Computed values

Compound  Space group  Functional  μ₀M (noncollinearity allowed) [T]  m_net per magnetic atom (spins free to rotate) [μ_B]
CuFeO2  P3m1, trigonal  r²SCAN+U  0.00  0.00